BaPt2S3 (P4_12_12, #92) was studied in r²SCAN + spin-orbit coupling, where its hole-band spin splitting equals 0.00 meV, its valence-band linear Rashba/Dresselhaus spin-splitting coefficient equals 0.06 eV Å and its conduction-band spin splitting Δc equals 10 meV.
Within r²SCAN + spin-orbit coupling, Ba7Pt(BO3)6 (R-3, #148) is found to have a hole-band spin splitting of 0.00 meV, a valence-band linear Rashba/Dresselhaus spin-splitting coefficient of 0.00 eV Å, a conduction-band spin splitting Δc of 0.00 meV and a spin-splitting parameter α of the conduction band of 0.00 eV Å.
CsCaGaS3 (Cmcm) was studied in r²SCAN + spin-orbit coupling, where its hole-band spin splitting equals 0.00 meV, its valence-band linear Rashba/Dresselhaus spin-splitting coefficient equals 0.00 eV Å, its conduction-band spin splitting Δc equals 0.00 meV and its spin-splitting parameter α of the conduction band equals 0.00 eV Å.
Within r²SCAN + spin-orbit coupling, Ca8PdN4 (F-43m, #216) is found to have a hole-band spin splitting of 0.00 meV and a conduction-band spin splitting Δc of 41 meV.
Li4GaRh3O8 (R-3m, #166) was studied in r²SCAN + spin-orbit coupling, where its hole-band spin splitting equals 0.00 meV, its valence-band linear Rashba/Dresselhaus spin-splitting coefficient equals 0.00 eV Å, its conduction-band spin splitting Δc equals 0.00 meV and its spin-splitting parameter α of the conduction band equals 0.00 eV Å.
Within r²SCAN + spin-orbit coupling, RbMgZnBr5 (C2/c, #15) is found to have a hole-band spin splitting of 0.00 meV, a valence-band linear Rashba/Dresselhaus spin-splitting coefficient of 0.00 eV Å, a conduction-band spin splitting Δc of 0.00 meV and a spin-splitting parameter α of the conduction band of 0.00 eV Å.
K2(PF6)Br (C2/m) was studied in r²SCAN + spin-orbit coupling, where its hole-band spin splitting equals 0.00 meV, its valence-band linear Rashba/Dresselhaus spin-splitting coefficient equals 0.00 eV Å, its conduction-band spin splitting Δc equals 0.00 meV and its spin-splitting parameter α of the conduction band equals 0.00 eV Å.
Within r²SCAN + spin-orbit coupling, Ba2SnTe4 (P2_1/c, #14) is found to have a hole-band spin splitting of 0.00 meV, a valence-band linear Rashba/Dresselhaus spin-splitting coefficient of 0.00 eV Å, a conduction-band spin splitting Δc of 0.00 meV and a spin-splitting parameter α of the conduction band of 0.00 eV Å.
Within r²SCAN + spin-orbit coupling, SrGaAlS4 (P4/nbm, #125) is found to have a hole-band spin splitting of 0.00 meV, a valence-band linear Rashba/Dresselhaus spin-splitting coefficient of 0.00 eV Å, a conduction-band spin splitting Δc of 0.00 meV and a spin-splitting parameter α of the conduction band of 0.00 eV Å.
Within r²SCAN + spin-orbit coupling, Ba6Bi3As (P21/c) is found to have a hole-band spin splitting of 0.00 meV, a valence-band linear Rashba/Dresselhaus spin-splitting coefficient of 0.00 eV Å, a conduction-band spin splitting Δc of 0.00 meV and a spin-splitting parameter α of the conduction band of 0.00 eV Å.
Within r²SCAN + spin-orbit coupling, C12H8N4S (C2/c) is found to have a hole-band spin splitting of 0.00 meV, a valence-band linear Rashba/Dresselhaus spin-splitting coefficient of 0.00 eV Å, a conduction-band spin splitting Δc of 0.00 meV and a spin-splitting parameter α of the conduction band of 0.00 eV Å.
Within r²SCAN + spin-orbit coupling, C12H10ClN3O4 (P-1, #2) is found to have a hole-band spin splitting of 0.00 meV, a valence-band linear Rashba/Dresselhaus spin-splitting coefficient of 0.00 eV Å, a conduction-band spin splitting Δc of 0.00 meV and a spin-splitting parameter α of the conduction band of 0.00 eV Å.
Within r²SCAN + spin-orbit coupling, Ag2(SH)Cl (P4mm) is found to have a hole-band spin splitting of 0.00 meV and a conduction-band spin splitting Δc of 0.00 meV.
Within r²SCAN + spin-orbit coupling, TlZnScF6 (Imma, #74) is found to have a hole-band spin splitting of 0.00 meV, a valence-band linear Rashba/Dresselhaus spin-splitting coefficient of 0.00 eV Å, a conduction-band spin splitting Δc of 0.00 meV and a spin-splitting parameter α of the conduction band of 0.00 eV Å.
Within r²SCAN + spin-orbit coupling, KTaI3Cl3 (R3m, #160) is found to have a hole-band spin splitting of 0.00 meV, a valence-band linear Rashba/Dresselhaus spin-splitting coefficient of 0.07 eV Å, a conduction-band spin splitting Δc of 0.00 meV and a spin-splitting parameter α of the conduction band of 0.07 eV Å.
RbInGa2Br8 (P-3, #147) was studied in r²SCAN + spin-orbit coupling, where its hole-band spin splitting equals 0.00 meV, its valence-band linear Rashba/Dresselhaus spin-splitting coefficient equals 0.00 eV Å, its conduction-band spin splitting Δc equals 0.00 meV and its spin-splitting parameter α of the conduction band equals 0.00 eV Å.
Within r²SCAN + spin-orbit coupling, TlReO2F4 (P-42_1m, #113) is found to have a hole-band spin splitting of 5 meV and a conduction-band spin splitting Δc of 47 meV.
Cs2(HTe)(SeH) (Pm, #6) was studied in r²SCAN + spin-orbit coupling, where its hole-band spin splitting equals 0.00 meV, its conduction-band spin splitting Δc equals 0.00 meV and its spin-splitting parameter α of the conduction band equals 0.15 eV Å.
Within r²SCAN + spin-orbit coupling, C6H5CuOS (P212121) is found to have a hole-band spin splitting of 0.00 meV and a conduction-band spin splitting Δc of 0.00 meV.
Within r²SCAN + spin-orbit coupling, Na4MoO5 (P-1, #2) is found to have a hole-band spin splitting of 0.00 meV, a valence-band linear Rashba/Dresselhaus spin-splitting coefficient of 0.00 eV Å, a conduction-band spin splitting Δc of 0.00 meV and a spin-splitting parameter α of the conduction band of 0.00 eV Å.
Sr3(SeO3)2I2 (C2, #5) was studied in r²SCAN + spin-orbit coupling, where its hole-band spin splitting equals 0.00 meV, its valence-band linear Rashba/Dresselhaus spin-splitting coefficient equals 0.06 eV Å and its conduction-band spin splitting Δc equals 14 meV.
Sr3ZnNiO6 (R-3c, #167) was studied in r²SCAN + spin-orbit coupling, where its hole-band spin splitting equals 0.00 meV, its valence-band linear Rashba/Dresselhaus spin-splitting coefficient equals 0.00 eV Å, its conduction-band spin splitting Δc equals 0.00 meV and its spin-splitting parameter α of the conduction band equals 0.00 eV Å.
Within r²SCAN + spin-orbit coupling, C2H7N4O5PZn (P2_1/c, #14) is found to have a hole-band spin splitting of 0.00 meV, a valence-band linear Rashba/Dresselhaus spin-splitting coefficient of 0.00 eV Å, a conduction-band spin splitting Δc of 0.00 meV and a spin-splitting parameter α of the conduction band of 0.00 eV Å.
Within r²SCAN + spin-orbit coupling, Cs4PbGe3Cl12 (Im-3m) is found to have a hole-band spin splitting of 0.00 meV, a valence-band linear Rashba/Dresselhaus spin-splitting coefficient of 0.00 eV Å, a conduction-band spin splitting Δc of 0.00 meV and a spin-splitting parameter α of the conduction band of 0.00 eV Å.
Within r²SCAN + spin-orbit coupling, BaSrAsI (R3m, #160) is found to have a hole-band spin splitting of 0.00 meV, a conduction-band spin splitting Δc of 0.00 meV and a spin-splitting parameter α of the conduction band of 0.05 eV Å.
Tl3Ag(SeO4)2 (P-3m1, #164) was studied in r²SCAN + spin-orbit coupling, where its hole-band spin splitting equals 0.00 meV, its valence-band linear Rashba/Dresselhaus spin-splitting coefficient equals 0.00 eV Å, its conduction-band spin splitting Δc equals 0.00 meV and its spin-splitting parameter α of the conduction band equals 0.00 eV Å.
Sr3O(CO4) (I4/mcm) was studied in r²SCAN + spin-orbit coupling, where its hole-band spin splitting equals 0.00 meV, its valence-band linear Rashba/Dresselhaus spin-splitting coefficient equals 0.00 eV Å, its conduction-band spin splitting Δc equals 0.00 meV and its spin-splitting parameter α of the conduction band equals 0.00 eV Å.
Within r²SCAN + spin-orbit coupling, La5B4N9 (Pbcm, #57) is found to have a hole-band spin splitting of 0.00 meV, a valence-band linear Rashba/Dresselhaus spin-splitting coefficient of 0.00 eV Å, a conduction-band spin splitting Δc of 0.00 meV and a spin-splitting parameter α of the conduction band of 0.00 eV Å.
Within r²SCAN + spin-orbit coupling, C6H8NO3P (P2_1, #4) is found to have a hole-band spin splitting of 0.00 meV and a conduction-band spin splitting Δc of 0.00 meV.
Within r²SCAN + spin-orbit coupling, K2Sr2TeO6 (C2/m, #12) is found to have a hole-band spin splitting of 0.00 meV, a valence-band linear Rashba/Dresselhaus spin-splitting coefficient of 0.00 eV Å, a conduction-band spin splitting Δc of 0.00 meV and a spin-splitting parameter α of the conduction band of 0.00 eV Å.
Within r²SCAN + spin-orbit coupling, Cs3Sb2Br9 (P-3m1) is found to have a hole-band spin splitting of 0.00 meV, a valence-band linear Rashba/Dresselhaus spin-splitting coefficient of 0.00 eV Å, a conduction-band spin splitting Δc of 0.00 meV and a spin-splitting parameter α of the conduction band of 0.00 eV Å.
Within r²SCAN + spin-orbit coupling, 2H-Ge0.5Si0.5 is found to have a hole-band spin splitting of 0.00 meV, a conduction-band spin splitting Δc of 0.00 meV and a spin-splitting parameter α of the conduction band of 0.08 eV Å.